Computed values

When Ge3N4 in I-43d (at 600 K) is calculated with r2SCAN, the κL (isotopically pure) is 41 W/mK, the volumetric heat capacity at constant volume is 3.23 MJ/(m³ K), the heat-capacity-weighted anharmonic linewidth (% of frequency) is 0.46 and the percentage ratio of third-order to harmonic forces under classical thermal sampling is 17.